Computed values

Calculations on tetragonal LiMnAs [P4/nmm] with r2SCAN+rVV10 yield a ρ of 4.23 g/cc and an E$_{coh}$ of 3.41 eV per atom. In experiments on it, the density is 4.02 g/cm³ (LiMnP type, measured density).
With r2SCAN, we obtain for monoclinic CmAu$_{2}$Ge$_{2}$ [P2$_{1}$/m] a modulus of rigidity (G) of 29 GPa and a modulus of elasticity in tension of 79 GPa.
With r2SCAN, harmonic, we obtain for orthorhombic Mo$_{3}$O$_{8}$ [Cmmm] a lowest optical phonon frequency ω$_{opt}$(Γ) in r2SCAN (< 0 if imaginary) of 68 cm-1, a highest zone-centre mode frequency from r²SCAN, neglecting LO–TO splitting of 869 cm-1, a lowest r2SCAN vibrational frequency among modes that double the unit cell (negative for an imaginary mode) of -25 cm-1 and a maximum phonon frequency (r2SCAN) of 949 cm-1.
With PBEsol, we obtain for Cd2HfTiO6 [R3] (-1% biaxial strain in the (0001) plane) a calculated lowest direct bandgap of 2.535 eV.
With r2SCAN, we obtain for cubic TiCoCuSn [F$\bar{4}$3m] a ΔH$_{f}$ of -0.19 eV per atom.
Calculations on AgSiBO4 [I-4] with r2SCAN yield a ΔH$_{f}$ of -2.23 eV per atom.
Calculations on As substituting for Te (next to 3 Hg and 1 Zn) in Cd2HgZnTe4 [P3m1] (1 in 16) with PBEsol yield a substitution energy E$_{sub}$ of 0.86 eV.
With PBEsol, we obtain for CaMgH [P4/nmm] a room-temperature resistivity of 19.3 μΩ-cm.